r2SCAN+rVV10 gives AmI5 (Cm, No. 8) a cohesive energy of 2.51 eV per atom, a density of states at the Fermi level of 0.60 per eV per atom, an unrenormalised electronic heat capacity coefficient of 8.46 mJ/(mol K²), a mass density of 5.65 g/cm3 and a spin-orbit-corrected formation energy per atom of -0.864 eV per atom.
r2SCAN gives Ti6In2S (P-62m, No. 189) an energy above hull (E_hull) of 28 meV/atom, a cohesive energy of 4.51 eV per atom, a density of states at the Fermi level of 0.66 per eV per atom, an unrenormalised electronic heat capacity coefficient of 13.95 mJ/(mol K²) and a mass density of 5.84 g/cm3.
r2SCAN predicts that Sc3FeCo2 (P4/mmm, No. 123) has an energy above hull (E_hull) of 82 meV/atom, a cohesive energy of 4.53 eV per atom, a density of states at the Fermi level of 0.60 per eV per atom, an unrenormalised electronic heat capacity coefficient of 8.52 mJ/(mol K²) and a mass density of 5.30 g/cm3.
PBEsol+DMFT predicts that WPtNi (P4/nmm, No. 129) has an electronic specific heat coefficient of 12.864 mJ/(mol K²).
r2SCAN predicts that Ba3Ge6O9N4 (P3, No. 143) has a constant-volume heat capacity at 50 K of 95 J/(mol K), a constant-volume heat capacity at 100 K of 205 J/(mol K), a constant-volume heat capacity at 200 K of 334 J/(mol K), a constant-volume heat capacity at 298 K of 407 J/(mol K), a constant-volume heat capacity at 600 K of 499 J/(mol K) and a constant-volume heat capacity at 1000 K of 528 J/(mol K).
r2SCAN+rVV10 predicts that Cs2Ga2As2O (C2/m) has a constant-volume heat capacity at 50 K of 68.6 J/(mol K), a constant-volume heat capacity at 100 K of 119.7 J/(mol K), a constant-volume heat capacity at 200 K of 152.6 J/(mol K), a constant-volume heat capacity at 298 K of 163.1 J/(mol K), a constant-volume heat capacity at 600 K of 171.5 J/(mol K) and a constant-volume heat capacity at 1000 K of 173.6 J/(mol K).
r2SCAN predicts that Nb3Mo3Al2 (R32, No. 155) has an energy above hull (E_hull) of 30 meV/atom, a cohesive energy of 5.68 eV per atom, a density of states at the Fermi level of 0.94 per eV per atom, an unrenormalised electronic heat capacity coefficient of 17.76 mJ/(mol K²) and a mass density of 7.94 g/cm3.
r2SCAN gives AgAu7Ga2Sn2 (I4/mmm) an energy above hull (E_hull) of 67 meV/atom, a cohesive energy of 3.32 eV per atom, a density of states at the Fermi level of 0.31 per eV per atom, an unrenormalised electronic heat capacity coefficient of 8.9 mJ/(mol K²), a mass density of 12.16 g/cm3 and a spin-orbit-corrected formation energy per atom of -0.079 eV per atom.